tetragonal carbon diselenide in P42/mnm, No. 136 / optB88-vdW / conventional cell volume (6 atoms): 182.7 Å³
Sr2SiO4 in P21/m / r²SCAN / unit cell volume (14 atoms): 207.2 Å³